1. X2-Sc2SiO5: DFT-r2SCAN root-mean-square displacement of Sc along one axis at 0 K 0.042 Å, root-mean-square displacement of Si along one axis at 0 K 0.040 Å, root-mean-square displacement of O along one axis at 0 K 0.056 Å